DFT results

DFT-r2SCAN predicts that the Ca-La-Al compound CaLaAl (C2/m) has a volume of 30.9 Å³/atom.
r²SCAN+rVV10 gives K2Cu2HgCl6 (C2/m) a volume of 25.6 Å³/atom.